Simulation summary

r2SCAN shifted to the HSE06 gap + spin-orbit coupling gives BiTe2 [C2/m] a RI at 589 nm (vibration direction 5° from a) of 4.14, a refractive index n_b at 589 nm of 3.90 and a refractive index at 589 nm nearly normal to the ab plane of 4.64.
DFT-r2SCAN predicts that Ti4Cd3 [I4/mmm] (remark: the magnetic order is undecided) has a magnetic moment of 0.35 μB/atom.
r2SCANh predicts that ZnWO3F2 [C2/m] has an optical dielectric constant of 3.09, a frequency of the lowest Γ-point optical mode of 62 cm-1 and a frequency of the highest optical mode at the Γ point (LO–TO splitting included) of 1052 cm-1.
DFT-HSE06 gives ScTi2TaC4 [I4/mmm] a theoretical band-gap energy of 0.00 eV.
MS1 predicts that the (001) surface of orthorhombic CaZrO3 [Pnma] (5.6 Å film) has a surface electron affinity (EA) of 1.82 eV.
r2SCAN and r2SCAN+rVV10 gives CuGa3As2Te2 [P-4m2] an optical dielectric constant of 12.2, an ionic permittivity of 1.80, an optical index n of 3.50, a birefringence magnitude of 0.078, a sub-bandgap reflectance of 0.309 and an electronic polarizability α_e of 37.1 Å³ per formula unit.
DFT-HSE06 predicts that MnIn2TeO8 [Cmmm] has an optical dielectric constant of 4.90, an optical index n of 2.21, a birefringence magnitude of 0.416, a sub-bandgap reflectance of 0.143 and an electronic polarizability α_e of 19.0 Å³ per formula unit.
DFT-r2SCAN gives Ca4Ag3F12 [Im-3] a magnetic moment at the Ag site of 0.22 Bohr magnetons.
PBEsol+DMFT gives IrCo5Ag2 [Amm2] (+1% uniaxial strain along [001]) a largest screened d-shell local moment in the paramagnetic phase of 1.582 Bohr magnetons and a maximum equal-time d-shell moment of 1.850 Bohr magnetons.
DFT-r2SCAN gives a (001)-oriented surface of CsRb2Hf3Ge3TaO16 [Cm] (remark: may be polar) a surface energy σ of 0.97 J/m2.
DFT-r2SCAN gives Sc2ZrCu9 [R-3m] an interband imaginary permittivity ε″ at 0.5 eV of 103, an interband imaginary permittivity ε″ at 0.75 eV of 63, an interband imaginary permittivity ε″ at 1 eV of 46, an interband imaginary permittivity ε″ at 1.25 eV of 29, an interband imaginary permittivity ε″ at 1.5 eV of 21 and an interband imaginary permittivity ε″ at 2 eV of 14.
DFT (LDA) predicts that MgAs2O6 [P-31m] has a lowest optical phonon frequency at Γ (imaginary shown as negative) of 192.0 cm-1.
r2SCAN+U gives Ca2Ni3O8 [C2/m] a root-mean-square displacement of oxygen atoms along a at 298 K of 0.076 angstrom, an RMS atomic displacement (O, b axis, 298 K) of 0.075 angstrom and an rms vibrational amplitude of oxygen in the c direction at 298 K of 0.074 angstrom.
HSE06 + spin-orbit coupling gives the GaAs1−xPx (x = 0.625)/AlAs1−xPx (x = 0.3125) heterojunction, pseudomorphic on GaAs0.375P0.625(110) a conduction-band edge of AlAs0.6875P0.3125 above that of GaAs0.375P0.625 of -0.562 eV, a valence-band edge of GaAs0.375P0.625 above that of AlAs0.6875P0.3125 of 0.333 eV, a theoretical bandgap of GaAs0.375P0.625 of 2.042 eV and a theoretical bandgap of AlAs0.6875P0.3125 of 1.814 eV.
DFT-HSE06 gives Si at the vanadium position (Si_V) in palmierite-type Ba3V2O8 a (+/0) donor level above the valence band of 0.76 eV, a (+/0) donor level below the conduction band of 4.63 eV, a (0/−) acceptor level above the valence band of 1.32 eV and a (0/−) acceptor level below the conduction band of 4.06 eV.
HSE06 + spin-orbit coupling predicts that conduction-band electrons in γ-MoC has a Seebeck coefficient at 900 K and a carrier concentration of 1e+18 cm⁻³ of 19 μV/K, a Seebeck coefficient at 900 K and a carrier concentration of 1e+19 cm⁻³ of 19 μV/K, a Seebeck coefficient at 900 K and a carrier concentration of 1e+20 cm⁻³ of 19 μV/K and a Seebeck coefficient at 900 K and a carrier concentration of 1e+21 cm⁻³ of 18 μV/K.
DFT-r2SCAN predicts that Tl2Mn2ZrSe4 [C2/m] has a theoretical band-gap energy of 0.00 eV.
r2SCAN+U predicts that Ag2NiCl4 [Cmmm] has an E above hull of 22 meV atom⁻¹ and a theoretical density of 4.29 g/cm^3.
DFT-r2SCAN gives BaC2O4 [P-1] a modulus of elasticity in shear of 16.4 GPa, an elastic modulus (E) of 43.7 GPa, a Poisson's ratio ν of 0.33, a theoretical density of 3.92 g/cm^3, a bulk modulus (K) of 31.8 GPa and an A^U of 4.1.
DFT-r2SCAN gives HfNi4As2 [P42/mnm] a superconducting pairing gap of 0.092 meV, a London length λ_L of 70 nm, a superconducting coherence length of 410 nm, an electronic specific heat coefficient γ including electron-phonon enhancement of 21 mJ/(K² mol of formula units), a sum of the spin-up and spin-down DOS at the Fermi energy of 0.88 per eV per atom and an unscreened plasma energy ħω_pl of 3.4 eV.
DFT-HSE06 gives Al3Sb4 [R3m] a theoretical E_g^dir of 1.08 eV.
r2SCAN with HSE06 band edges predicts that Zr on Y's site in YAB (YAl3(BO3)4) [R32] (in the growth that favours it most) has an E_form (E_F at midgap) of 0.46 eV.
r2SCAN + spin-orbit coupling gives CuScW2O8 [P-1] (remark: The undoped crystal's own electrons and holes change the coefficient by 10 μV/K or more up to 10¹⁹ per cm³ at 900 K, and the second set's often at heavier doping and lower temperature too. Those values, of which some even have their sign reversed, hang on the gap, and on giving electrons and holes the same relaxation time. r2SCAN usually makes a gap too narrow. HSE06 gives these bands a gap of 2.08 eV) a thermopower S (undoped, best-conducting direction, 600 K) of -321 μV/K, a thermopower S (undoped, best-conducting direction, 900 K) of -258 μV/K, a thermoelectric power of the undoped crystal along its second-best conducting axis at 600 K of -727 μV/K, a thermoelectric power of the undoped crystal along its second-best conducting axis at 900 K of -497 μV/K, a Seebeck coeff. (intrinsic, 3rd most conductive direction, 600 K) of 72 μV/K and a Seebeck coeff. (intrinsic, 3rd most conductive direction, 900 K) of -110 μV/K.
r2SCAN+rVV10 gives PbRuCl6 [C2/m] an electron m* at 19° relative to the c axis of 6.0 m_e and an electron mass parallel to the b-axis of 33 m_e.
r2SCAN+rVV10 predicts that BaMnSbF [P4/nmm] has a minimum Ba–F interatomic distance of 2.65 angstrom and a minimum Mn–Sb interatomic distance of 2.75 angstrom.
DFT-HSE06 predicts that ThTiO4 [I41/amd] has a theoretical band-gap energy of 5.50 eV.
DFT-r2SCAN predicts that La2Pd6AuB [C2/m] has a volume-normalized absorption cross section of a small nanosphere in water (400–700 nm) of 19 μm²/μm³ and a volume-normalized absorption cross section of a small nanosphere in water (700–1350 nm) of 5.6 μm²/μm³.
DFT-HSE06 predicts that Zr2GeSeS4 [R3m] has a theoretical E_g^dir of 1.57 eV, a theoretical electronic band gap E_g with SOC included of 0.99 eV, a theoretical density of 3.54 g/cm^3 and an energy relative to competing phases of 21 meV atom⁻¹.
r2SCAN+rVV10 predicts that C6H2Cl4InN2S4 [Cmcm] has an E above hull of 249 meV atom⁻¹, an energy of cohesion of 4.44 eV atom⁻¹ and a theoretical density of 2.53 g/cm^3.
r2SCAN+rVV10 predicts that BC9N2Br2Cl5F2 [P-1] has an electron effective mass of 8.80 m_e.
r2SCAN with HSE06 band edges gives the IrGe/CdSe (0001) interface (remark: this method failed a lab check: a barrier's change between two contacts on one III–V crystal; this method failed a lab check: a barrier's change between two nitrides or other such compounds on Si or Ge) an electron barrier height of -0.177 eV and a hole barrier height of 1.59 eV.
DFT-r2SCAN gives Mg2Ir2Ge3 [C2/m] a theoretical band-gap energy of 0.00 eV.